CoCrSi (space group Pnma, no. 62)
functional: r2SCAN
electron DOS effective mass: 6.8 m₀
N$_c$ at 300 K: 4.4e+20 per cm³
energy distance to the next-lowest conduction band with the same spin orientation: 0.02 eV
valence-band hole effective mass: 2.6 m₀
m$_h$* (DOS): 4.3 m₀
300 K effective density of valence-band states N$_V$: 2.2e+20 per cm³

Cu$_3$AsS$_4$ (space group I$\bar{4}$2m, no. 121)
functional: HSE06 + SOC
intrinsic S at 600 K: -13 uV/K
intrinsic S at 900 K: 40 uV/K

Pt$_2$ScY (space group P2$_1$/m, no. 11)
functional: r2SCAN
Bader partial charge averaged over Y sites: 1.77 e
Bader partial charge averaged over Sc sites: 1.63 e
Bader partial charge averaged over Pt sites: -1.70 e

UAs$_2$ (space group P4/nmm, no. 129)
functional: BEEF-vdW
formation enthalpy: -0.69 eV per atom
experiment: formation enthalpy = -251 kJ/mol (298 K)

B$_4$C(11$\bar{1}$) slab (space group Cm, no. 8)
functional: r2SCAN
remark: may be polar
surface energy: 3.52 J m⁻²

IrNiCl$_6$(001) slab (space group C2, no. 5)
functional: r²SCAN+rVV10
surface energy: 0.13 J m⁻²

SrNiGa3 (space group I4mm), (100) surface, 10.7 Å film
functional: HSE06
remark: doubtful: it includes the strain energy of another functional's geometry
surface energy: 0.96 J m⁻²

ScBiTe$_3$ (space group R3m, no. 160)
functional: r2SCAN
splitting between the top two valence bands at the VBM: 0.52 eV

SnHg$_2$Se$_2$ (space group R$\bar{3}$m, no. 166)
functional: r²SCAN+rVV10
volumetric mass density: 9.04 g/cc
cohesive energy of the solid: 2.30 eV per atom
D(E$_F$): 0.42 per eV per atom

Cr$_2$V$_4$Si$_3$C$_3$ (space group C2/c, no. 15)
functional: r2SCAN
shortest Cr–C bond length: 1.99 angstrom
shortest V–C bond length: 2.02 angstrom
shortest Cr–Si bond length: 2.47 angstrom

rhombohedral Cr$_2$Se$_3$
functional: r2SCAN
saturation magnetization: 0.68 T
electron spin polarisation at ε$_F$: 100 %

InTaRu$_2$ (space group Fm$\bar{3}$m, no. 225), start: HSE06
functional: G0W0@HSE06
minimum direct G0W0 band gap (HSE06 starting point): 0.31 eV
difference between the lowest direct and fundamental band gaps (E$_{dir}$ − E$_g$) from G₀W₀ on top of HSE06: 0.26 eV